Simulation summary

formula; symmetry; method; result
orthorhombic MnAs₂; Pnnm; r²SCAN; conventional cell volume (6 atoms) 111.0 Å³
rhombohedral V₃CS₂; R3̄m; r²SCAN; "conventional cell volume (hexagonal axes) 225.4 Å³; number of formula units Z 3; volume per atom 12.52 Å³"
Fe3N; P-6m2; GGA-PBEsol; "conventional cell volume 36.19 Å³; number of formula units Z 1"
rhombohedral K₂SrBe₂H₈; R3̄m; r2SCAN+rVV10; conventional cell volume (hexagonal axes, Z = 3) 474.2 Å³
β-tin Si; -; GFN1-xTB (tight binding); conventional cell volume (4 atoms) 67.26 Å³
orthorhombic TiTaMo₆; Amm2; AM05; "conventional cell volume 247.3 Å³; number of formula units Z 2"
CuCrO4; Cmcm; r2SCAN+U+rVV10; conventional cell volume (Z = 4) 276.5 Å³
EuMgRuH6; F-43m; r²SCAN; "conventional cell volume 353.5 Å³; number of atoms in the cell 36"
Sn3C2Ge; I-4m2; GGA-PBE; "conventional cell volume 242.8 Å³; number of formula units Z 2"
monoclinic ordered In₃AsSe₀.₅S₁.₅; C2; r²SCAN; conventional cell volume (24 atoms) 549.5 Å³
orthorhombic Rb₂FeO₄; Pnma; r²SCAN; "conventional cell volume 510.4 Å³; number of atoms in the cell 28; volume per atom 18.23 Å³"
tetragonal Hf₃TiCN₃; P4mm; r²SCAN; "conventional cell volume (Z = 1) 90.63 Å³; volume per atom 11.33 Å³"